{"compound": "rhombohedral MgAl", "space_group": "R-3m, no. 166", "method": "PBE", "unit cell volume (hexagonal axes) [Å³]": 118.5, "number of atoms in the cell": 6, "volume per atom [Å³]": 19.75}
{"compound": "LiSi5BO12", "space_group": "P1", "method": "r²SCAN", "unit cell volume (Z = 2) [Å³]": 736.1}
{"compound": "orthorhombic lithium aluminum disulfide (LiAlS2)", "space_group": "Pmc21, no. 26", "method": "r2SCANh", "unit cell volume [Å³]": 157.5, "number of formula units Z": 2}
{"compound": "MgZn2-type BaMg2", "method": "SevenNet-0 (machine-learned potential)", "unit cell volume [Å³]": 403.3, "number of atoms in the cell": 12, "volume per atom [Å³]": 33.61}